DFT results

- pseudobrookite-type Ga2TiO5: r2SCAN high-frequency dielectric constant ε_∞ (r2SCAN) 4.39
- rhombohedral Ba6Cd2As2S5 (R-3m): r2SCAN high-frequency dielectric constant ε_∞ (r2SCAN) 6.06
- monoclinic potassium lutetium double tungstate (C2/c): r2SCAN high-frequency dielectric constant ε_∞ (r2SCAN) 4.15